Simulation summary

r2SCAN predicts that orthorhombic Mg14AlSn (space group Amm2) has a calculated band-gap energy of 0.00 eV.

r²SCAN+rVV10 gives the TaSi2(10-11) [P6_422]/ZnAs(100) [Pbca] interface a shortest interfacial contact distance of 2.37 Å and a dipole-induced potential shift at the interface of -0.481 eV.

HSE06 predicts that an Os vacancy in hexagonal LiMg4Os2H13 (space group P6_3/mmc) (remark: further charges may be stable) has a (0/2+) transition level above the valence band of 2.49 eV, a (0/2+) transition level below the conduction band of 2.10 eV, a (2-/0) transition level above the valence band of 3.36 eV and a (2-/0) transition level below the conduction band of 1.23 eV.

rev-vdW-DF2 predicts that AuCu I (remark: doubtful) has a mean magnitude of the group velocity on the Fermi surface of 9.210 10⁵ m/s.

HSE06 predicts that monoclinic PbMgCd4O2(OH)6F4 (space group Pm) has a calculated minimum direct band gap of 2.31 eV and a calculated band gap with SOC of 2.33 eV.

optB86b-vdW predicts that WSeS (space group P31c) has an interlayer slip barrier per unit area of 0.18 meV Å⁻² and a sliding energy barrier (higher value if there are two interlayer gaps) of 0.18 meV Å⁻².

r2SCAN gives hexagonal Mg3PtIn3 (space group P6_3/mmc) a wavelength of the dip in reflectivity of 690 nm and a dip reflectance of 71 %.

HSE06 gives rhombohedral CrGeTe3 (space group R-3) a calculated minimum direct band gap of 1.34 eV.